First-principles data

With r²SCAN, we obtain for Mo₂Co₅Rh [Amm2] (remark: metallic, and in good metals electrons carry most of the heat) a bulk over shear modulus of 1.94, a longitudinal sound speed of 6.22 km/s, a transverse sound speed of 3.44 km/s, a mean sound speed of 3.83 km/s, a Debye temperature of 498 K and a minimum lattice thermal conductivity of 1.4 W/(m K). Calculations on Y₂OSe₂ [Pnma] with r²SCAN yield a bulk over shear modulus of 2.18, a longitudinal sound speed of 4.73 km/s, a transverse sound speed of 2.52 km/s, a mean sound speed of 2.82 km/s, a Debye temperature of 299 K and a minimum lattice thermal conductivity of 0.69 W/(m K). Calculations on Pt2GaSn [P21/m] with r²SCAN (remark: metallic, and in good metals electrons carry most of the heat) yield a bulk over shear modulus of 2.60, a longitudinal sound speed of 4.04 km/s, a transverse sound speed of 2.04 km/s, a mean sound speed of 2.28 km/s, a Debye temperature of 259 K and a minimum lattice thermal conductivity of 0.65 W/(m K).